Simulation summary

AuLaSi₂ (Cmcm) by r2SCAN meta-GGA → density of states at the Fermi level 0.28 per eV per atom
Zn₃SeS₂ (Cc), N-for-S substitution (N_S), position 4a, x/a = 0.39, y/b = 0.25, z/c = 0.63 by r2SCAN with HSE06 band edges → trap level E_t − E_v (0/-) 0.10 eV, trap depth E_c − E_t (0/-) 2.89 eV